Simulation summary

monoclinic Y<sub>8</sub>RhCu<sub>2</sub> in C2/m, monoclinic | DFT-r2SCAN | unit-cell volume 569.4 Å³ | number of formula units Z 2 | volume per atom 25.88 Å³
hexagonal CrN in P6<sub>3</sub>/mmc, hexagonal | rSCAN | unit-cell volume (Z = 2) 32.07 Å³